First-principles data

Na2Cd3Se4 (P-43m) by optB88-vdW → volume of the conventional unit cell (9 atoms) 263.0 Å³, volume per atom 29.22 Å³